Calculations on Ga₂Al₂CoFe₂ (space group Fmmm) (-4.5% biaxial strain in the (001) plane) with PBEsol+DMFT yield an electronic heat capacity coefficient γ of 7.252 mJ/(mol K²).

Calculations on MgNi₃ (space group I4/mmm) with PBEsol+DMFT yield an electronic heat capacity coefficient γ of 29.380 mJ/(mol K²).

With PBEsol+DMFT, we obtain for rock-salt NbC (space group Fm3̄m) an electronic heat capacity coefficient γ of 1.774 mJ/(mol K²). Experiment gives it a Sommerfeld coefficient of 2.6 mJ/(mol K²) (low-temperature specific heat).

With PBEsol+DMFT, we obtain for FeCo3B2 (space group Fmm2) an electronic heat capacity coefficient γ of 87.90 mJ/(mol K²).

With PBEsol+DMFT, we obtain for HfTiTe6 (space group Pm) an electronic heat capacity coefficient γ of 5.672 mJ/(mol K²).

With PBEsol+DMFT, we obtain for Al₆MoNb (space group P4/mmm) an electronic heat capacity coefficient γ of 12.720 mJ/(mol K²).

With PBEsol+DMFT, we obtain for RuPtCuAl (space group Pmmm) an electronic heat capacity coefficient γ of 9.800 mJ/(mol K²).

Calculations on CoLaB₂ (space group Cc) with PBEsol+DMFT yield an electronic heat capacity coefficient γ of 1.364 mJ/(mol K²).

With PBEsol+DMFT, we obtain for Ga₅Rh₂Ba (space group C2/m) an electronic heat capacity coefficient γ of 8.640 mJ/(mol K²).

Calculations on Sn2NbPbO6 (space group P4mm) (on the lattice of Sn2TiPbO6) with PBEsol+DMFT yield an electronic heat capacity coefficient γ of 5.97 mJ/(mol K²).

Calculations on FeN₂ (space group Pnnm) with PBEsol+DMFT (remark: doubtful: differences from other cells or methods may come from unequal k-meshes, smearings or other settings) yield an electronic heat capacity coefficient γ of 15.165 mJ/(mol K²).

Calculations on Zr2Ti2Fe2As3 (space group Imm2) with PBEsol+DMFT yield an electronic heat capacity coefficient γ of 76.347 mJ/(mol K²).

With PBEsol+DMFT, we obtain for Ni₇Hf (space group P6̄m2) an electronic heat capacity coefficient γ of 63.568 mJ/(mol K²).

With PBEsol+DMFT, we obtain for W₅MoNb (space group Cm) (-1.5% biaxial strain in the (001) plane) an electronic heat capacity coefficient γ of 5.950 mJ/(mol K²).

With PBEsol+DMFT, we obtain for Al₅Co₂(112̄0) surface (space group R3̄m) (6.9 Å film) an electronic heat capacity coefficient γ of 50.624 mJ/(mol K²).

With PBEsol+DMFT, we obtain for Ga₄Au₃PdY₂ (space group P4̄m2) an electronic heat capacity coefficient γ of 10.76 mJ/(mol K²).

Calculations on Zn₆NbHf (space group P4/mmm) with PBEsol+DMFT yield an electronic heat capacity coefficient γ of 9.512 mJ/(mol K²).

Calculations on Ni₃CoRu₆ (space group P4mm) (-3.6% biaxial strain in the (001) plane) with PBEsol+DMFT yield an electronic heat capacity coefficient γ of 45.43 mJ/(mol K²).

With PBEsol+DMFT, we obtain for CoFe₂Cr (space group I4̄m2) (on the lattice of CrFe2Rh) an electronic heat capacity coefficient γ of 46.24 mJ/(mol K²).

With PBEsol+DMFT, we obtain for NbW2Ta (space group Immm) an electronic heat capacity coefficient γ of 6.652 mJ/(mol K²).

With PBEsol+DMFT, we obtain for NbRh2Sn (space group I4/mmm) an electronic heat capacity coefficient γ of 10.356 mJ/(mol K²).

Calculations on NiAgRb₂F₆ (space group Fm3̄m) with PBEsol+DMFT yield an electronic heat capacity coefficient γ of 44.20 mJ/(mol K²).

Calculations on LiRu₂W (space group Fm3̄m) with PBEsol+DMFT yield an electronic heat capacity coefficient γ of 7.264 mJ/(mol K²).

With PBEsol+DMFT, we obtain for HfNiAs₂ (space group Pnma) an electronic heat capacity coefficient γ of 4.920 mJ/(mol K²).

With PBEsol+DMFT, we obtain for NiSi₂P₃ (space group Imm2) (+1% uniaxial strain along [100]) an electronic heat capacity coefficient γ of 4.200 mJ/(mol K²).

Calculations on AlRe₂V₂W (space group Imm2) (1 + 1 superlattice) with PBEsol+DMFT yield an electronic heat capacity coefficient γ of 10.002 mJ/(mol K²).

Calculations on Mo₂Ta₅(001) surface (space group C2/m) (7.2 Å film) with PBEsol+DMFT yield an electronic heat capacity coefficient γ of 17.381 mJ/(mol K²).

With PBEsol+DMFT, we obtain for AgCo₄Ti₅ (space group P4/mmm) an electronic heat capacity coefficient γ of 48.60 mJ/(mol K²).

With PBEsol+DMFT, we obtain for Fe2Sb3 (space group R-3c) an electronic heat capacity coefficient γ of 17.670 mJ/(mol K²).

With PBEsol+DMFT, we obtain for Ti₂Hf₂O (space group P3̄m1) an electronic heat capacity coefficient γ of 12.920 mJ/(mol K²).

With PBEsol+DMFT, we obtain for Al₆CoGe₂ (space group P6̄2m) (P-62m order with 50% unlike pairs) an electronic heat capacity coefficient γ of 4.401 mJ/(mol K²).

Calculations on AlNi₂Ca₂ (space group Immm) with PBEsol+DMFT yield an electronic heat capacity coefficient γ of 6.960 mJ/(mol K²).